SnZn6Y2 (P-3m1) by GGA-PBEsol → cell volume V (Z = 1) 163.3 Å³
CdLaLiTeO6 (R3) by r2SCAN+rVV10 → unit-cell volume (hexagonal axes, 30 atoms) 358.2 Å³, volume per atom 11.94 Å³
TaFe2 (P63/mmc) by r2SCANh → unit cell volume (Z = 4) 166.2 Å³
FeGe2TaO8 (Pm) by r2SCAN+U → unit cell volume (Z = 1) 123.6 Å³